formula; space group; theory; result
GaAlSb2; Pmn21; DFT-r2SCAN; "unit-cell volume 233.2 Å³; number of formula units Z 2"
CoCuAl2; I4/mmm, No. 139; DFT-PBEsol; "unit-cell volume 192.6 Å³; number of formula units Z 4"
C15 HoPt2; -; HSE06+D3; "unit-cell volume 421.0 Å³; number of formula units Z 8; volume per atom 17.54 Å³"
Cs3SbF6; R3, No. 146; DFT-PBEsol; unit-cell volume (hexagonal axes, 30 atoms) 697.4 Å³
CaMgAu5; I-4m2, No. 119; DFT-r2SCAN; "unit-cell volume (14 atoms) 271.7 Å³; volume per atom 19.41 Å³"
CsRb2Br3; P-3m1; PET-MAD-S 1.6 (machine-learned potential); "unit-cell volume (6 atoms) 263.8 Å³; volume per atom 43.97 Å³"
AuZnIn; F-43m, No. 216; DFT-r2SCAN; "unit-cell volume (12 atoms) 250.1 Å³; volume per atom 20.84 Å³"
MgO; Fm-3m; DFT-PBEsol; "unit-cell volume 74.60 Å³; number of formula units Z 4"
ZrMoGe; P-62m, No. 189; DFT-r2SCAN; unit-cell volume (9 atoms) 157.7 Å³
SrPt2Zn3; Cmcm, No. 63; DFT-PBEsol; "unit-cell volume 446.0 Å³; number of formula units Z 4"
K2Pt; P63/mmc, No. 194; r²SCAN+rVV10; unit-cell volume (Z = 2) 172.0 Å³
ScLuAl2O6; P-3m1, No. 164; DFT-r2SCAN; "unit-cell volume 107.4 Å³; number of atoms in the cell 10; volume per atom 10.74 Å³"